Simulation summary

When GaAlBSb$_3$ (space group Imm2) is calculated with MACE-MPA-0 (machine-learned potential), the lowest optical phonon at the zone centre (negative if imaginary) is 54.38 cm⁻¹.
We ran HSE06 on Zr$_2$AgZn (space group P4/mmm) and found that its lowest optical phonon at the zone centre (negative if imaginary) is 99.06 cm⁻¹.